{"compound": "Heusler Co2NbAl", "method": "r2SCAN, harmonic", "phonon cutoff frequency from r2SCAN [cm⁻¹]": 356, "minimum r2SCAN phonon frequency at cell-doubling zone-boundary points (negative if imaginary) [cm⁻¹]": 141, "high-to-low edge ratio of the lowest-lying vibrational band gap at the r2SCAN level (1 if no gap opens)": 1.29, "harmonic vibrational heat capacity per unit volume at 298 K calculated with r2SCAN [MJ/(m³·K)]": 2.85}
{"compound": "Ba2InSbO6", "space_group": "Fm-3m", "method": "r2SCAN, harmonic", "phonon cutoff frequency from r2SCAN [cm⁻¹]": 750, "minimum r2SCAN phonon frequency at cell-doubling zone-boundary points (negative if imaginary) [cm⁻¹]": 90, "high-to-low edge ratio of the lowest-lying vibrational band gap at the r2SCAN level (1 if no gap opens)": 1.1, "r²SCAN-calculated wavenumber of the octahedral tilting phonon (negative when imaginary) [cm⁻¹]": 59.4}